Computed values

Task: estimate the DFT (r2SCAN) result for rhombohedral SrAl2Sb2O7 (R32).
Answer: V/N 16.1 Å³/atom

Q: What does r²SCAN+rVV10 give for orthorhombic AuSbSe (Pca2_1)?
A: The V/N is 26.0 Å³/atom.

Q: What does DFT (r2SCAN) give for orthorhombic rhodium germanide Rh5Ge3 (Pbam)?
A: The V/N is 14.2 Å³/atom.

Task: estimate the r²SCAN+U result for monoclinic rubidium chromium oxide RbCr5O8 (C2/m).
Answer: V/N 11.3 Å³/atom